Calculated properties

Formula; Space group; System; Theory; Calculated band gap E_g [eV]
Mn2Pb3Sn; No. 42; +1.2% biaxial strain in the (001) plane; PBEsol+DMFT; 0.00